With PBE0, we obtain for RbBi2 (Fd-3m) an E_f of -0.29 eV per atom.
With SevenNet-l3i5 (machine-learned potential), we obtain for Ni2BaSi (No. 194) a cell volume per atom of 20.1 Å3/atom.
With r2SCAN+rVV10, we obtain for Ba2AgP (R3m) a hole effective mass mh* in the (001) plane of 1.7 mₑ and a mh* along c of 1.7 mₑ.
Calculations on the (100) facet of AlTa3Si5 (No. 5) with DFT (PBEsol) yield an electron work function of 4.32 eV.